Calculated properties

Formula, Space group, System, Functional, Result
(H3O)2SO4·6H2O, Cc, -, DFT-HSE06, calculated direct band gap 7.20 eV; calculated fundamental gap including spin–orbit effects 7.15 eV
C10H11ClN3O4P, P-1, -, DFT-HSE06, calculated direct band gap 3.71 eV; calculated fundamental gap including spin–orbit effects 3.54 eV
In(SO4)(OH), C2/c, -, DFT-HSE06, calculated direct band gap 5.38 eV; calculated fundamental gap including spin–orbit effects 5.38 eV
YAgCl4, P2/m, -, DFT-HSE06, calculated direct band gap 4.04 eV; calculated fundamental gap including spin–orbit effects 4.02 eV
Sr8P5Cl, I-4, -, DFT-HSE06, calculated direct band gap 2.18 eV; calculated fundamental gap including spin–orbit effects 2.16 eV
Fe10O9F11, P1, -, r²SCAN+U, calculated direct band gap 1.22 eV
Ba3TeS2, P-3m1, -, DFT-HSE06, calculated direct band gap 2.64 eV; calculated fundamental gap including spin–orbit effects 2.04 eV; calculated minimum direct band gap with spin-orbit coupling 2.53 eV
CuVS3, Pnma, -, r²SCANh, calculated direct band gap 0.80 eV; D_calc 3.88 g/cm³; energy relative to the most stable decomposition products 131 meV per atom
Tl2SeS4, C2/m, -, DFT-HSE06, calculated direct band gap 1.44 eV; calculated fundamental gap including spin–orbit effects 0.84 eV; calculated minimum direct band gap with spin-orbit coupling 1.37 eV
YAuSnSe3, Pnma, -, r²SCAN+rVV10, calculated direct band gap 0.61 eV; calculated fundamental gap including spin–orbit effects 0.56 eV
NaTlS3, Cm, -, DFT-HSE06, calculated direct band gap 2.12 eV; calculated fundamental gap including spin–orbit effects 1.72 eV; calculated minimum direct band gap with spin-orbit coupling 1.85 eV
KU(BO3)2, R-3, -, DFT-HSE06, calculated direct band gap 3.85 eV
K2Tl2MnO6, C2/m, -, DFT-HSE06, calculated direct band gap 2.58 eV; calculated fundamental gap including spin–orbit effects 2.58 eV
Na5RuO5, C2/m, -, DFT-r2SCAN, calculated direct band gap 0.42 eV
ScIn2CrS6, R3, -, DFT-r2SCAN, calculated direct band gap 1.80 eV
ZnAlAsS, Pmn2_1, -, DFT-HSE06, calculated direct band gap 2.59 eV; calculated fundamental gap including spin–orbit effects 2.54 eV
KTaMoO6, P4bm, -, DFT-HSE06, calculated direct band gap 1.74 eV
Tl4ThTe4, C2/m, -, DFT-HSE06, calculated direct band gap 1.63 eV; calculated fundamental gap including spin–orbit effects 1.25 eV; calculated minimum direct band gap with spin-orbit coupling 1.27 eV
Rb2TlAlSb2, Ibam, -, DFT-HSE06, calculated direct band gap 0.87 eV; calculated fundamental gap including spin–orbit effects 0.29 eV; calculated minimum direct band gap with spin-orbit coupling 0.78 eV
V2P2O7, P2_1/c, -, r²SCAN+U, calculated direct band gap 2.61 eV
SnPO3F, P21/c, -, DFT-HSE06, calculated direct band gap 4.45 eV; calculated fundamental gap including spin–orbit effects 4.43 eV; calculated minimum direct band gap with spin-orbit coupling 4.43 eV
YVSe2S2, P-1, -, r²SCAN+rVV10, calculated direct band gap 1.15 eV
FrAmTe4, P4/nbm, -, DFT-HSE06, calculated direct band gap 0.33 eV
rubidium perchlorate, P-3m1, -, DFT-HSE06, calculated direct band gap 7.72 eV
ZnTiSb2O6, P1, -, DFT-HSE06, calculated direct band gap 3.88 eV; calculated fundamental gap including spin–orbit effects 3.78 eV; calculated minimum direct band gap with spin-orbit coupling 3.86 eV
AgPbCl3, Cm, -, DFT-HSE06, calculated direct band gap 4.01 eV; calculated fundamental gap including spin–orbit effects 3.08 eV; calculated minimum direct band gap with spin-orbit coupling 3.19 eV
Li2BeF4, Cmcm, -, DFT-HSE06, calculated direct band gap 10.62 eV
In2WO6, P4_2/mnm, -, GW (G₀W₀@r²SCAN), calculated direct band gap 3.24 eV; quasiparticle renormalization factor Z at the VBM 0.74; quasi-particle pole strength at the conduction band bottom 0.80; calculated fundamental gap including spin–orbit effects 3.23 eV; calculated minimum direct band gap with spin-orbit coupling 3.23 eV
BeBCN3, P1, -, DFT-HSE06, calculated direct band gap 3.37 eV
calcite-type indium orthoborate, -, -, DFT-HSE06, calculated direct band gap 5.21 eV; D_calc 5.50 g/cm³; energy relative to the most stable decomposition products -81 meV per atom
sodium lutetium sulfide, R-3m, geometry optimized with r2SCAN, r²SCAN0, calculated direct band gap 5.33 eV
Sr3NbAs3O, Pnma, -, DFT-HSE06, calculated direct band gap 1.80 eV; calculated fundamental gap including spin–orbit effects 1.73 eV